Simulation summary

Ni$_{2}$YSi$_{2}$ [#139] was studied in DFT-HSE06, where its unit cell volume equals 147.5 Å³ and its number of formula units Z equals 2.
Within PET-OMat-S+D3(BJ) (machine-learned potential), Be1 Hg1 Te4 Zn2 [I-42m, tetragonal] is found to have a unit cell volume (32 atoms) of 896.9 Å³.
Al$_{2}$GaInS$_{6}$ [#146] was studied in MACE-MPA-0 (machine-learned potential), where its conventional cell volume (hexagonal axes, 30 atoms) equals 569.9 Å³ and its volume per atom equals 19.00 Å³.
Within DFT-r2SCAN, Al$_{5}$TiMg$_{2}$ [#139] is found to have a unit cell volume (16 atoms) of 271.8 Å³.
Within DFT-r2SCAN, MoCr$_{4}$ [#166] is found to have a unit cell volume (hexagonal axes) of 183.8 Å³, a number of atoms in the cell of 15 and a volume per atom of 12.26 Å³.
α-PbO2-type SnO2 [Pbcn] was studied in DFT-PBE, where its unit cell volume equals 148.0 Å³ and its number of atoms in the cell equals 12.
Within DFT-HSE06, InGaAsSb [P-4m2] is found to have a unit cell volume (8 atoms) of 229.7 Å³.
Within DFT-HSE06, TiCs$_{2}$F$_{2}$Br$_{4}$ [#12] is found to have a unit-cell volume (18 atoms) of 617.1 Å³.
Within DFT-r2SCAN, Ge$_{2}$AsSeCl$_{3}$ [#6] is found to have a cell volume of 212.3 Å³ and a number of formula units Z of 1.
Within r2SCAN+rVV10, PtSeTe [#156] is found to have a cell volume V (3 atoms) of 68.16 Å³.
Within DFT-r2SCAN, Cu$_{2}$MgB$_{2}$ [#139] is found to have a cell volume V of 105.4 Å³ and a number of atoms in the cell of 10.
Within TM, dhcp Pd [P63/mmc] is found to have a volume of the conventional unit cell (4 atoms) of 58.96 Å³.
Within HSE12, Pd$_{2}$LaCaSi$_{4}$ [#38] is found to have a unit cell volume of 304.2 Å³ and a number of formula units Z of 2.
Within DFT-HSE06, AlSiCN [#156] is found to have a unit cell volume of 41.33 Å³, a number of atoms in the cell of 4 and a volume per atom of 10.33 Å³.
NaKS [#129] was studied in DFT-r2SCAN, where its unit cell volume (Z = 2) equals 154.7 Å³.
Within DFT-r2SCAN, ZnPtRhTa [#119] is found to have a unit-cell volume of 118.7 Å³ and a number of atoms in the cell of 8.